Task: estimate the HSE06 with spin-orbit coupling result for Pb3BiV3O12 (Cc) (r2SCAN-optimized structure).
Answer: theoretical bandgap energy 3.38 eV

Task: estimate the GW (G₀W₀@r2SCAN) result for MgCdZn4O6 (P3) ((0001) in-plane biaxial strain of -3%).
Answer: theoretical bandgap energy 2.44 eV

Q: What does DFT-HSE06 give for a statistically disordered mixed crystal of Pb0.938Fe0.062S (Fm-3m)?
A: The theoretical bandgap energy is 0.84 eV.

Q: What does DFT (LDA) give for W8NbMo (P-1) ((001) in-plane biaxial strain of -1.5%)?
A: The theoretical bandgap energy is 0.00 eV.

Q: What does DFT-HSE06 give for LiTl4I5 (R-3m)?
A: The theoretical bandgap energy is 2.20 eV.

Task: estimate the DFT-HSE06 result for Ti4VTe8 (R-3m).
Answer: theoretical bandgap energy 0.00 eV

Task: estimate the DFT-HSE06 result for Zn5Al18O32 (R3m).
Answer: theoretical bandgap energy 5.51 eV

Experiment gives Sc2S3 (Fddd) a band gap of 2.8 eV.
Q: What does DFT-HSE06 give for discandium trisulfide (Sc2S3) (R-3c)?
A: The theoretical bandgap energy is 2.59 eV.